| Compound | Space group | Method | Result |
|---|---|---|---|
| MnPd6Zn3 | P21/m | DFT-r2SCAN | average net Bader charge per Mn atom 0.89 e; average net Bader charge per Pd atom -0.40 e; average net Bader charge per Zn atom 0.50 e |
| CaSc2Pt2 intermetallic | #139 | DFT-r2SCAN | average net Bader charge per Ca atom 1.42 e; average net Bader charge per Sc atom 1.50 e; average net Bader charge per Pt atom -2.21 e |
| Cu3Ca2Ra2Tl2O10 | #44 | r2SCAN+U | average net Bader charge per Tl atom 1.41 e; average net Bader charge per Ra atom 1.60 e; average net Bader charge per Ca atom 1.58 e; average net Bader charge per Cu atom 1.03 e; average net Bader charge per O atom -1.23 e |
| La3PtGa3 intermetallic | #44 | DFT-r2SCAN | average net Bader charge per La atom 1.36 e; average net Bader charge per Pt atom -1.56 e; average net Bader charge per Ga atom -0.84 e |
| C22H28N2NiO10 | #2 | r2SCAN+rVV10 | average net Bader charge per N atom -1.29 e; average net Bader charge per H atom 0.27 e; average net Bader charge per Ni atom 1.32 e; average net Bader charge per C atom 0.28 e; average net Bader charge per O atom -1.25 e |
| BaNiCuAs2 | I-4m2 | DFT-r2SCAN | average net Bader charge per Ba atom 1.32 e; average net Bader charge per Ni atom 0.06 e; average net Bader charge per Cu atom 0.16 e; average net Bader charge per As atom -0.77 e |
| copper hydrogen selenite | #14 | r2SCAN+U | average net Bader charge per Cu atom 1.29 e; average net Bader charge per H atom 0.65 e; average net Bader charge per Se atom 2.10 e; average net Bader charge per O atom -1.13 e |
| LaNiCuGa5 intermetallic | #44 | DFT-r2SCAN | average net Bader charge per La atom 1.50 e; average net Bader charge per Ni atom -0.66 e; average net Bader charge per Cu atom -0.55 e; average net Bader charge per Ga atom -0.06 e |
| Mn8O10Cl3 | P1 | r2SCAN+U | average net Bader charge per Mn atom 1.77 e; average net Bader charge per O atom -1.19 e; average net Bader charge per Cl atom -0.75 e |
| CaAu2 intermetallic | #194 | DFT-r2SCAN | average net Bader charge per Ca atom 1.47 e; average net Bader charge per Au atom -0.73 e |
| Ca2Au7Zn2 | C2/m | DFT-r2SCAN | average net Bader charge per Ca atom 1.48 e; average net Bader charge per Au atom -0.57 e; average net Bader charge per Zn atom 0.50 e |
| sodium hafnium selenide (Na2HfSe3) | #12 | DFT-r2SCAN | average net Bader charge per Na atom 0.86 e; average net Bader charge per Hf atom 2.15 e; average net Bader charge per Se atom -1.29 e |
| magnesium titanium palladium antimonide (MgTiPd2Sb2) | #122 | DFT-r2SCAN | average net Bader charge per Mg atom 1.63 e; average net Bader charge per Ti atom 1.49 e; average net Bader charge per Pd atom -1.21 e; average net Bader charge per Sb atom -0.35 e |
| rubidium potassium indium chloride (RbK2InCl4) | #10 | r2SCAN+rVV10 | average net Bader charge per Rb atom 0.85 e; average net Bader charge per K atom 0.85 e; average net Bader charge per In atom 0.77 e; average net Bader charge per Cl atom -0.83 e |
| FeCoRh4Ga2 intermetallic | #123 | DFT-r2SCAN | average net Bader charge per Fe atom 0.76 e; average net Bader charge per Co atom 0.43 e; average net Bader charge per Rh atom -0.60 e; average net Bader charge per Ga atom 0.60 e |
| Sc3Ir2Si4 | Pnma | DFT-r2SCAN | average net Bader charge per Sc atom 1.57 e; average net Bader charge per Ir atom -2.17 e; average net Bader charge per Si atom -0.09 e |
| rubidium lithium cadmium fluoride (Rb3LiCd2F9) | #164 | DFT-r2SCAN | average net Bader charge per Rb atom 0.91 e; average net Bader charge per Li atom 0.93 e; average net Bader charge per Cd atom 1.56 e; average net Bader charge per F atom -0.75 e |
| Pt5Zn4Ga | P4/mmm | DFT-r2SCAN | average net Bader charge per Pt atom -0.71 e; average net Bader charge per Zn atom 0.66 e; average net Bader charge per Ga atom 0.90 e |
| CuSeF6 | P-1 | r2SCAN+U | average net Bader charge per Cu atom 1.50 e; average net Bader charge per Se atom 2.40 e; average net Bader charge per F atom -0.65 e |
| VAs | Cmcm | DFT-r2SCAN | average net Bader charge per V atom 1.17 e; average net Bader charge per As atom -1.17 e |
| NiSi4P4 | #1 | DFT-r2SCAN | average net Bader charge per Ni atom -0.22 e; average net Bader charge per Si atom 1.57 e; average net Bader charge per P atom -1.52 e |
| manganese iron silicide (Mn5Fe5Si6) | #38 | DFT-r2SCAN | average net Bader charge per Mn atom 0.28 e; average net Bader charge per Fe atom 0.22 e; average net Bader charge per Si atom -0.42 e |
| C12H12FN5O3 | P-1 | r2SCAN+rVV10 | average net Bader charge per C atom 0.59 e; average net Bader charge per H atom 0.34 e; average net Bader charge per O atom -1.26 e; average net Bader charge per N atom -1.34 e; average net Bader charge per F atom -0.69 e |
| Y2Zn12Al5 intermetallic | #166 | DFT-r2SCAN | average net Bader charge per Y atom 1.60 e; average net Bader charge per Zn atom -0.49 e; average net Bader charge per Al atom 0.53 e |
| Sr3Ag2Bi3 intermetallic | #63 | r2SCAN+rVV10 | average net Bader charge per Sr atom 1.38 e; average net Bader charge per Ag atom -0.46 e; average net Bader charge per Bi atom -1.07 e |
| RbRu(NH3)6(ClO4)2Cl2 | R-3 | r2SCAN+rVV10 | average net Bader charge per Rb atom 0.91 e; average net Bader charge per Ru atom 1.42 e; average net Bader charge per O atom -1.07 e; average net Bader charge per N atom -1.14 e; average net Bader charge per H atom 0.44 e; average net Bader charge per Cl atom 1.28 e |
| manganese chromium oxide (Mn2CrO4) | #15 | r2SCAN+U | average net Bader charge per Mn atom 1.66 e; average net Bader charge per Cr atom 1.86 e; average net Bader charge per O atom -1.29 e |
| K4ZnBi2 intermetallic | #20 | r2SCAN+rVV10 | average net Bader charge per K atom 0.74 e; average net Bader charge per Zn atom -0.16 e; average net Bader charge per Bi atom -1.40 e |
| Ba3Pt | Cmmm | r2SCAN+rVV10 | average net Bader charge per Ba atom 0.63 e; average net Bader charge per Pt atom -1.90 e |
| Hg2Li3SbO6 | #12 | DFT-r2SCAN | average net Bader charge per Li atom 0.91 e; average net Bader charge per Hg atom 1.00 e; average net Bader charge per Sb atom 2.96 e; average net Bader charge per O atom -1.28 e |
| C28H24N2O4S4 | P-1 | r2SCAN+rVV10 | average net Bader charge per C atom 0.19 e; average net Bader charge per H atom 0.04 e; average net Bader charge per O atom -1.20 e; average net Bader charge per N atom -1.26 e; average net Bader charge per S atom 0.30 e |
| Zr2BCl2 | #166 | r2SCAN+rVV10 | average net Bader charge per Zr atom 1.80 e; average net Bader charge per B atom -2.14 e; average net Bader charge per Cl atom -0.73 e |